Simulation summary

Compound	Space group	Method	Remark	Total magnetic moment [μB/formula unit]
BaLa2SbTe2	#164	r2SCAN+rVV10	-	0.00
C2N2Se	#64	r2SCAN+rVV10	-	0.00
YCo2As2	#139	HSE12s	-	2.98
CoNi3	P4/mmm	PBEsol+SOC	-	3.52
Mn2PI	#8	DFT (r2SCAN)	-	0.00
Chevrel-phase NaMo6Se8	-	DFT (PBEsol)	-	0.00
Na2NiF4	#55	DFT (r2SCAN)	other calculations of this phase find no net moment	2.00
chromium difluoride	#14	DFT (r2SCAN)	-	4.00
LuVNO	#123	DFT (r2SCAN)	-	0.00
Bi2FeTe5	#2	r2SCAN+rVV10	-	0.20
NaEuHg6	P-6m2	DFT (r2SCAN)	-	7.29
RbCeCu2F8	I422	r2SCAN+U	the magnetic order is undecided	1.00
Mo2Co3Pt2Ni	#119	hybrid DFT (HSE06)	another spin order may be lower	4.83
W2CrN3	#1	hybrid DFT (HSE06)	another spin order may be lower	2.82
NpOsZn	#160	DFT (PBE)	-	0.00
CaNi5N4	#166	DFT (r2SCAN)	the magnetic order is undecided	0.00